First-principles data

Calculations on F-43m ZnSe(110) on P4/nmm SnO(001) with r²SCAN+rVV10 yield a work of separation of 0.365 J m-2, a smallest cross-interface atomic separation of 2.75 Å and an interface dipole potential step ΔV of 0.805 eV.
With DFT-r2SCAN, we obtain for Y₅Ru₄Ga (P4/mmm) a color coordinate L* of 72, a color coordinate a* of 3, a b* value of 3 and a C* of 5.
Calculations on a fluorite-type NiSi₂(111)/tetragonal AlGaAs₂(112) [zincblende (110)] stack with r²SCAN+rVV10 yield a smallest cross-interface atomic separation of 2.35 Å and an interface dipole potential step ΔV of 0.07 eV.
Calculations on the 119Sn Mössbauer effect in Ag₃Ga₃Sn (P6₃/mmc) with DFT-r2SCAN yield a Sn Mössbauer shift δ (w.r.t. CaSnO₃ or SnO₂) of 2.38 mm/s, a Sn quadrupole splitting of 0.31 mm/s, an electric field gradient V_zz at Sn of -3.70 ×10²¹ V/m² and an asymmetry parameter of the electric field gradient at Sn of 0.00.
Calculations on NbNi₂In (P4/mmm) with DFT-PBEsol yield a direction-averaged ρλ of 11.69 10⁻¹⁶ Ω m², a product of resistivity and electron mean free path in the ab plane of 12.33 10⁻¹⁶ Ω m², a ρ × λ parallel to the c axis of 10.58 10⁻¹⁶ Ω m² and a polycrystalline Poisson's ratio ν (Hill average) of 0.375.
With r²SCAN with HSE06 band edges, we obtain for Dy replacing Cu in MgCuAs (magnesium copper arsenide) (#129) (remark: further charges may be stable; 4f levels left out) a double donor level (2+/1+) above E_v of 0.18 eV, a double donor level (2+/1+) below E_c of 0.05 eV, a donor level (1+/0) above E_v of 0.22 eV and a donor level (1+/0) below E_c of 0.01 eV.
Calculations on Nb₂MoSe₄Te₂ (P3m1) with r²SCAN+rVV10 yield a crystal density of 6.480 g/cm³, a ⟨d_NN⟩ of 2.646 Å, a unit-cell parameter a of 3.493 Å, a c-axis length of 20.69 Å and a mean bond length between the Nb site and its 6 nearest neighbours of 2.613 Å.
With DFT-r2SCAN, we obtain for Ca₂BiGaO₆ (P2₁/c) (T = 300 K) a phononic part of the thermal conductivity for heat flow along the crystallographic a axis of 3.8 W m-1 K-1, a κ_ph ∥ b of 3.8 W m-1 K-1 and a lattice thermal conductivity along [001] of 3.9 W m-1 K-1.
With r²SCAN+rVV10, we obtain for an orthorhombic CaSO₄(001)/orthorhombic InPO₄(001) stack a smallest cross-interface atomic separation of 2.11 Å and an interface dipole potential step ΔV of 1.49 eV.
With r²SCAN+rVV10, we obtain for K₂NaAlSb₂ (Ibam) an electric field gradient V_zz at Sb of -15.7 ×10²¹ V/m², an asymmetry parameter of the electric field gradient at Sb of 0.12, a Sb NQCC (absolute value) of 207 MHz and a position of the highest-frequency peak in the antimony NQR spectrum of 61.8 MHz.
Calculations on LaPtAl₅ (P4/mmm) with DFT-r2SCAN yield a Drude plasma frequency of 5.12 eV, a square root of the mean-square Fermi velocity of 7.32 ×10⁵ m/s, a product of electrical resistivity ρ and carrier mean free path λ of 14.7 ×10⁻¹⁶ Ω m², a smallest principal plasma frequency of 3.59 eV, a largest intraband plasma frequency of 5.73 eV and a ρλ product along the best axis of 12.2 ×10⁻¹⁶ Ω m².
With PBEsol+DMFT, we obtain for Zr4RhCu (Cmmm) a largest long-lived d-shell local moment in the paramagnetic state of 0.069 Bohr magnetons, a maximum equal-time d-shell moment of 1.222 Bohr magnetons and a quasi-particle mass in units of the bare band mass of 1.021.